DFT results

hybrid DFT (HSE06) run on C15H13N3OS2 (space group P-1) finished: theoretical band gap = 4.1 eV
DFT (r2SCAN) run on trigonal Al₆P₂AsSb₃ (space group P3m1), lattice fixed to that of Ga₆P₂AsSb₃ (remark: without LO-TO splitting) finished: top optical phonon = 447 cm-1